Compound	Symmetry	Functional	Result
LaWGe3	P63/mmc	r2SCAN	unscreened plasma frequency 3.00 eV; r.m.s. Fermi speed 5.17 ×10⁵ m/s; product of resistivity and mean free path 29.0 ×10⁻¹⁶ Ω m²; smallest principal plasma frequency 2.00 eV; Drude plasma energy (maximum over directions) 4.35 eV; ρ0λ along the best axis 14.0 ×10⁻¹⁶ Ω m²
ZnIrCl6	C2	r2SCAN+rVV10	binding energy per atom relative to free atoms (SOC included) 3.00 eV/atom